Simulation summary

r2SCAN+rVV10 predicts that the (010) surface of Pd(SO4)2 in C2/m (ending in 2 O over PdS2O4, from the bulk band edges) has a surface electron affinity of 6.88 eV.
r2SCAN+U gives YMnFeO5 in Pbam an elastic constant (C44) of 82.2 GPa, an elastic constant (C55) of 85.9 GPa and an elastic constant (C66) of 82.0 GPa.
DFT-PBEsol gives MnFeGa2 in Fm-3m, cubic (remark: without LO-TO splitting) a highest zone-center phonon frequency of 263 cm⁻¹.
DFT-r2SCAN gives CaAgP in P-62m, hexagonal a sunlight absorbed by an opaque piece of 62 %, a daylight through a 10 nm film of 38 %, a width of hyperbolic range of 0.00 eV and a mean interband ε2 from 800 to 2500 nm of 1.7.
DFT-r2SCAN gives La2AuAl in P4/mmm, tetragonal a reflectance (450 nm) of 60 %, a reflectance (550 nm) of 64 %, a reflectance (633 nm) of 62 % and a reflectance (650 nm) of 62 %.
DFT-r2SCAN gives ZrSnGe2 in Pmm2, orthorhombic a volume of 20.5 Å³ per atom.
DFT-r2SCAN predicts that In2Al2PAs3 in P-4m2, tetragonal has an elastic constant C33 of 102.8 GPa, an elastic constant C44 of 49.13 GPa, a Poisson's ratio (Hill average) of 0.270, a Vickers hardness (empirical estimate) of 5.711 GPa, a longitudinal speed of sound in a polycrystal of 5.163 km/s and a transverse speed of sound in a polycrystal of 2.898 km/s.
DFT-HSE06 predicts that a P substitutional on O in amorphous Ge0.3333O0.6667 (average over sites) (remark: this method missed its lab check; a learned potential made the glass) has a vertical level above valence band (charge 0 to +1) of 1.08 eV, a vertical level below conduction band (charge 0 to +1) of 4.13 eV, a vertical level above valence band (charge -1 to 0) of 2.27 eV and a vertical level below conduction band (charge -1 to 0) of 2.96 eV.
DFT-r2SCAN predicts that CaZnPb in P63mc has a states at the Fermi level of 0.10 per eV per atom.
DFT-r2SCAN gives RbHSeO4 in P1, triclinic (remark: signs depend on the cell's orientation) a piezoelectric stress coefficient (e11) of 0.16 C/m², a piezoelectric stress coefficient (e12) of 0.01 C/m², a piezoelectric stress coefficient (e13) of 0.04 C/m², a piezoelectric stress coefficient (e14) of -0.04 C/m², a piezoelectric stress coefficient (e15) of 0.04 C/m² and a piezoelectric stress coefficient (e16) of 0.05 C/m².
DFT-r2SCAN predicts that MgRh4 in I4/m has a mean Bader basin volume (Mg) of 4.9 Å³ and a mean Bader basin volume (Rh) of 16.4 Å³.
DFT-r2SCAN gives TaCoNi2 in I-4m2, tetragonal a formation energy of -0.19 eV per atom.
r2SCAN shifted to the HSE06 gap + spin-orbit coupling predicts that SrPbI4 in P2/m has a refractive index at 589 nm (at 4° from a) of 2.33, a refractive index at 589 nm (nearly perpendicular to the ab plane) of 2.37 and a refractive index at 589 nm (along b) of 2.43.
When WN on SiC (4H) is measured, the Schottky barrier for electrons is 0.91 eV (n-type, before anneal). r2SCAN with HSE06 band edges gives WN on 3C-SiC(110) (remark: this method failed its lab check) an electron barrier of 0.24 eV and a hole barrier of 1.98 eV.
DFT-r2SCAN predicts that YWN3 in R3c, rhombohedral has a computed smallest direct gap of 1.969 eV.
PBEsol + spin-orbit coupling gives ThCr2Si2-type YIr2Si2 a phonon energy below which half of the resistivity at 77 K lies of 16 meV.
r2SCAN with HSE06 band edges gives C on P's site in pseudocubic Si3P4 in P-43m an emission width at 300 K (hole capture at charge -1) of 0.25 eV.
DFT-r2SCAN predicts that ZrPd6Zn in P4/mmm, tetragonal has a quadrupole coupling size (Zn) of 2.38 MHz and a highest NQR line (Zn) of 0.715 MHz.
r2SCAN with HSE06 band edges predicts that Li on Mg's site in MgCd3O4 in P-43m (remark: further charges may be stable) has a unpaired electrons (charge +1) of 0.00, a unpaired electrons (charge 0) of 1 and a unpaired electrons (charge -1) of 0.00.
DFT-r2SCAN predicts that Y10Ge3Bi3 in P-62m, hexagonal has a resistivity times mean free path along worst axis of 32.3 ×10⁻¹⁶ Ω m².
DFT-PBEsol predicts that Si3CGe2 in I-4m2, tetragonal has a volume of 17.0 Å³ per atom.
DFT-r2SCAN gives davemaoite (CaSiO3) in Pm-3m, cubic a strongest infrared line of 418 cm-1, a strongest infrared line's intensity of 2913 km/mol, a total infrared intensity of 5164 km/mol and a highest polar longitudinal frequency of 900 cm-1.
r2SCAN+U predicts that BaMnF4 in Cmc21, orthorhombic has a bulk over shear modulus of 2.44, a longitudinal sound speed of 4.37 km/s, a transverse sound speed of 2.25 km/s, a mean sound speed of 2.52 km/s, a Debye temperature of 298 K and a minimum lattice thermal conductivity of 0.78 W/(m K).
DFT-r2SCAN predicts that Y4PdAl3 in P4/mmm has a resistivity times mean free path along worst axis of 46.7 ×10⁻¹⁶ Ω m².
r2SCAN+rVV10 gives amorphous Sn0.68In0.21Al0.11O1.84 (remark: a learned potential made the glass) a mean Born charge (Al) of 2.95 e, a mean Born charge (In) of 3.36 e, a mean Born charge (O) of -2.07 e and a mean Born charge (Sn) of 4.08 e.
r2SCAN+rVV10 predicts that RbMgAuSe2 in Cmme has a nearest neighbours (Au–Se) of 2.44 Å, a nearest neighbours (Mg–Se) of 2.61 Å and a nearest neighbours (Rb–Se) of 3.50 Å.
r2SCAN+rVV10 gives cubic LaPd3 (100) on cubic TaN (100) a work of separation of 2.46 J/m², a shortest distance across of 2.29 Å and a contact potential of 1.67 eV.
DFT-HSE06 predicts that Tl5Cd2Cl12 in C2/m, monoclinic has a computed band gap of 0.00 eV.
DFT-r2SCAN gives Ag3ZnCr8Se16 in R3m, rhombohedral a magnetisation of 0.42 T and a spin polarisation at Fermi level of 54 %.
DFT-r2SCAN gives Sr7Hf(BO3)6 in R-3 a quadrupole coupling size (B) of 2.60 MHz and a highest NQR line (B) of 1.33 MHz.
DFT-r2SCAN predicts that SrV10O15 in Cmce, orthorhombic ([010] axis strained by +3%, remaining dimensions unchanged) (remark: doubtful) has a uniaxial stress, positive in tension of 12.81 GPa.
PET-OMat-S (machine-learned potential) predicts that L12 NbRu3 in Pm-3m, cubic (-2.4% biaxial strain in (111), no Poisson relaxation) has an energy relative to the unstrained cell of 35.54 meV/atom and a mean in-plane stress, positive in tension of -17.14 GPa.